Calculated properties

We ran r²SCAN on the (10-2) facet of LiCaLaTeO6 (Pc, no. 7) and found that its surface energy per unit area is 0.99 J/m^2.
When FeSn (C2/m, no. 12) is calculated with r²SCAN, the magnetization is 0.80 T and the spin polarisation P(E_F) is -30 %.
When rock-salt SmS (Fm-3m) (4f electrons in the valence) is calculated with r2SCAN0, the E_form is -2.54 eV per atom. In experiments on it, the formation enthalpy is -431 kJ/mol (cubic, 298 K).
When SrCo2B2 (I4/mmm, no. 139) is calculated with r²SCAN, the first-neighbor distance r(Co–B) is 1.95 Å and the first-neighbor distance r(Sr–B) is 3.16 Å.
When an atomically thin sheet of BiInSb2Se6 (Cm, no. 8) (2 monolayers) is calculated with LDA (remark: doubtful), the E_vac − E_VBM is 5.51 eV.
We ran r2SCAN+rVV10 on Cs2Pd3S4 (Fmmm, no. 69) (at a temperature of 600 K) and found that its 50% thermal conductivity accumulation frequency at 100 nm grain size is 82 cm-1 and its 90% thermal conductivity accumulation frequency at 100 nm grain size is 143 cm-1.
We ran r²SCAN on the (100) surface of Hf2MnZn (P4/mmm) (ending in 2 Hf over MnZn and, on the other side, ending in MnZn over 2 Hf) and found that its average surface energy is 2.43 J/m^2 and its average isotropic surface stress (positive = tensile) is 1.9 N/m.
We ran r2SCAN+rVV10 on amorphous (HfO2)0.718(Al2O3)0.282 (remark: a learned potential made the glass) and found that its material density is 7.32 g/cc.